DFT results

* Nb$_5$O$_9$ (space group P$\bar{1}$): HSE06 hybrid DFT theoretical E$_{gap}$ 0.00 eV
* ZrTeS (space group P3m1): HSE06 hybrid DFT theoretical E$_{gap}$ 0.28 eV
* MgGeP (space group R$\bar{3}$m): r2SCAN meta-GGA theoretical E$_{gap}$ 0.00 eV
* MgSrS$_2$O$_8$ (space group P$\bar{3}$m1): PBEsol+D3(BJ) theoretical E$_{gap}$ 5.79 eV
* InRh$_2$Gd (space group I4/mmm): r2SCAN meta-GGA theoretical E$_{gap}$ 0.00 eV
* sodium monouranate (space group P2/m): HSE06 hybrid DFT theoretical E$_{gap}$ 2.60 eV
* Sr$_3$BCNCl$_2$ (space group Pnma): r2SCAN meta-GGA theoretical E$_{gap}$ 2.19 eV
* lithium cadmium borate (space group P$\bar{1}$), (110)-oriented surface, d$_{slab}$ = 13.1 Å: r2SCAN meta-GGA theoretical E$_{gap}$ 2.90 eV
* VGa$_3$O$_7$ (space group R3m): HSE06 hybrid DFT theoretical E$_{gap}$ 5.00 eV
* Pu$_2$CuKTe$_4$ (space group Cmcm): HSE06 hybrid DFT theoretical E$_{gap}$ 1.15 eV
* ZnRh$_2$Ta (space group P4/mmm): r2SCAN meta-GGA theoretical E$_{gap}$ 0.00 eV
* BiLa$_3$S$_6$ (space group R$\bar{3}$): HSE06 hybrid DFT theoretical E$_{gap}$ 3.07 eV